DFT results

compound & space group & functional & remark & result \\
\hline
NbGaF3 & Pm-3m & r2SCAN meta-GGA & - & unit cell volume (Z = 1) 76.05 Å³ \\
PtV₂O₆ & P4₂/mnm & r2SCAN meta-GGA & - & conventional cell volume (18 atoms) 182.9 Å³; volume per atom 10.16 Å³ \\
Ag₄NiTe₄ & P1̄ & r²SCAN+rVV10 & - & unit cell volume 1637 Å³; number of atoms in the cell 72; volume per atom 22.74 Å³ \\
CoPt₂Ni & P4/mmm & EAM (force field) & - & conventional cell volume (4 atoms) 51.00 Å³ \\
ScRh₃B & Pmmm & GGA-PBEsol & - & unit cell volume 1085 Å³; number of atoms in the cell 80; volume per atom 13.56 Å³ \\
AuIn3Sb2Te2 & P-4m2 & r²SCAN+SOC & - & conventional cell volume 274.2 Å³; number of formula units Z 1 \\
Zr2WC3 & C2/m & r2SCAN meta-GGA & - & volume of the conventional unit cell 286.8 Å³; number of atoms in the cell 24 \\
cesium hexafluoroosmate(V) & R3̄ & GGA-PBEsol & doubtful: two programs disagree under PBEsol & unit cell volume (hexagonal axes) 441.7 Å³; number of formula units Z 3 \\